DFT results

| crystal | space group | case | method | electron conductivity effective mass m*c (n = 10²⁰ cm⁻³, T = 300 K) [m_e] | n-type PF_max (300 K, τ = 10 fs) [μW/(cm K²)] | n-type PF_max (best axis, 300 K, τ = 10 fs) [μW/(cm K²)] | hole conductivity effective mass m*c (p = 10²⁰ cm⁻³, T = 300 K) [m_e] | peak thermoelectric power factor (PF) for holes at 300 K with a constant relaxation time of 10 fs [μW/(cm K²)] | p-type PF_max (best axis, 300 K, τ = 10 fs) [μW/(cm K²)] |
|---|---|---|---|---|---|---|---|---|---|
| RhAs₂ | P2₁/c, #14 | temperature: 300, doping: 20 | r²SCAN with spin-orbit coupling | 0.55 | 41.0 | 56.7 | 0.47 | 20.7 | 23.9 |